First-principles data

Ca3UP4 (P2/c, No. 13); r²SCAN shifted to the HSE06 gap + spin-orbit coupling; calculated onset above band gap 0.08 eV; onset of direct absorption at 10 per μm 1.58 eV; direct absorption at 589 nm 25 per μm; efficiency of an ideal solar cell 0.5 μm thick by direct absorption 30.3 %